When Hf$_3$S (space group Cmcm, No. 63) is calculated with DFT-r2SCAN, the first-step mass gain due to Mg uptake is 4.3 %.